Simulation summary

crystal	space group	case	method	result
Ta5Nb2	P6/mmm	(21-30) surface	r²SCAN	electron work function 3.8 eV
NbW$_{5}$	Cmmm, orthorhombic	(110) slab, W termination above W, W, W and W	r²SCAN	electron work function 4.2 eV
Hf3O3N2	Cm	O vacancy, site 2a at 0.91 0 0.82	r2SCAN with HSE06 band edges	trap level E$_{t}$ − E$_{v}$ (+2/+1) 2.06 eV; trap depth E$_{c}$ − E$_{t}$ (+2/+1) 2.48 eV; trap level E$_{t}$ − E$_{v}$ (0/-1) 3.95 eV; trap depth E$_{c}$ − E$_{t}$ (0/-1) 0.60 eV; trap level E$_{t}$ − E$_{v}$ (-1/-2) 4.26 eV
In$_{3}$PAs$_{2}$	P4/mmm, tetragonal	-	MACE-MPA-0 (machine-learned potential)	volume 23 Å³/atom
Ga$_{2}$AlPAs$_{2}$	I$\bar{4}$m2, tetragonal	0.5 GPa	GGA-PBEsol	lowest optical phonon frequency at Γ (imaginary shown as negative) 76.44 cm⁻¹; κ$_{l}$,avg (300 K) 36.17 W m⁻¹ K⁻¹; 300 K lattice thermal conductivity (LTC) transverse to the c axis 39.90 W m⁻¹ K⁻¹; isotropic average of the lattice thermal conductivity tensor at 300 K in the absence of isotopic disorder 36.98 W m⁻¹ K⁻¹
Hf$_{6}$InSn	Pm$\bar{3}$, cubic	-	r²SCAN	volume 22 Å³/atom
NaCaLuF6	P3	-	r²SCAN	a-axis length 5.930 Å; lattice constant c 3.494 Å; density ρ 5.495 g/cc; avg. NN distance r$_{NN}$ 2.274 Å
Cr$_{2}$FeP$_{3}$	P2$_{1}$/c, monoclinic	-	r²SCAN	ΔH$_{f}$ -0.5 eV atom⁻¹
MgTiRhIn	F$\bar{4}$3m, cubic	same cell size and shape as MgTiRhAl	GGA-PBEsol	lowest optical phonon frequency at Γ (imaginary shown as negative) 194.9 cm⁻¹; one-third of the trace of the high-frequency dielectric tensor 22.80; mean long-wavelength refractive index 4.775; birefringence (n$_{e}$ − n$_{o}$) 0.000
Cd$_{4}$ZnS$_{5}$	R3m, rhombohedral	negative charge carriers (e⁻)	HSE06 + SOC	peak τ-scaled power factor σS²/τ at 300 K 1.7 ×10¹⁰ W/(m K² s); peak τ-scaled power factor σS²/τ at 600 K 4.6 ×10¹⁰ W/(m K² s); peak τ-scaled power factor σS²/τ at 900 K 8.3 ×10¹⁰ W/(m K² s)
Mg$_{2}$PbSnS$_{4}$	P2/m, monoclinic	-	r²SCAN	ΔH$_{f}$ -1.1 eV atom⁻¹
LaRuGa4	Pmma	-	r²SCAN	C$_{44}$ 60.8 GPa; C$_{55}$ 44.9 GPa; C$_{66}$ 66.9 GPa
beta-cadmium dihydroxide	-	-	r2SCAN+rVV10	average Cd Bader charge 1.36 e; average O Bader charge -1.25 e; average H Bader charge 0.57 e
Fe2NiGa	I4/mmm	-	r²SCAN	plasma energy ħω_p 6.00 eV; v$_{F}$,rms 4.01 ×10⁵ m/s; λ × ρ$_{0}$ 8.03 ×10⁻¹⁶ Ω m²; minimum plasma energy ħω_p 5.86 eV; maximum plasma frequency 6.26 eV; figure of merit ρλ along the optimal transport axis 8.01 ×10⁻¹⁶ Ω m²
Sc$_{6}$Sn$_{2}$Ge	P$\bar{6}$2m, hexagonal	-	r²SCAN	Sc 3d partial density of states at the Fermi level per eV per Sc atom 0.50; Sn 5s partial density of states at the Fermi level per eV per Sn atom 0.002; Sn 5p partial density of states at the Fermi level per eV per Sn atom 0.12; Ge 4s partial density of states at the Fermi level per eV per Ge atom 0.012; Ge 4p partial density of states at the Fermi level per eV per Ge atom 0.049
LuBiO$_{3}$	C2/c, monoclinic	negative charge carriers (e⁻)	r2SCAN + SOC	Seebeck coefficient S at T = 300 K and doping concentration 1e+18 cm⁻³ -460 uV/K; Seebeck coefficient S at T = 300 K and doping concentration 1e+19 cm⁻³ -266 uV/K; Seebeck coefficient S at T = 300 K and doping concentration 1e+20 cm⁻³ -103 uV/K; Seebeck coefficient S at T = 300 K and doping concentration 1e+21 cm⁻³ -44 uV/K